Simulation summary

Hg4PbSe5 [I-4m2] by HSE → atomic volume 31 Å³ per atom
In6Zr [Fm-3m], neutral H(i), 28-atom cell by r²SCAN → maximum atomic displacement in the host lattice 0.313 Å